Calculated properties

crystal; space group; functional; undoped electrical conductivity over relaxation time at 600 K [×10¹⁸ per Ω m s]; undoped electrical conductivity over relaxation time at 900 K [×10¹⁸ per Ω m s]
Al2GeTe; I-42d, #122; r2SCAN with spin–orbit coupling; 4.8e-05; 0.0051